Formula; Functional; Calculated band gap [eV]
cubic double perovskite Ba2YBiO6; DFT-HSE06; 3.97